{"formula": "Na3La9O3(BO3)8(10-10)", "sg": "P-62m", "case": "terminated by half a layer of O over 2 La, from the bulk band edges", "xc": "DFT-HSE06", "surface electron affinity [eV]": 1.23}
{"formula": "ordered Mg0.2Zn0.8S0.2Se0.8", "sg": "I-4m2", "case": "-1% strain applied along the [001] axis", "xc": "optB88-vdW", "energy relative to the unstrained cell [meV/atom]": 0.316, "uniaxial stress, positive in tension [GPa]": -0.428}